Simulation summary

[BEEF-vdW] ScAgTe2 (P-4m2) (remark: doubtful: it relaxed to a cell whose proportions differ from the given one's by over 8%): energy difference ΔE with respect to the P-3m1 phase = 29.11 meV atom⁻¹
[r2SCAN] rhombohedral Sc2CI2 (R-3m, No. 166), initialized in the C2/m phase (remark: doubtful: it includes the strain energy of another functional's geometry): energy difference ΔE with respect to the P-3m1 phase = 0.53 meV atom⁻¹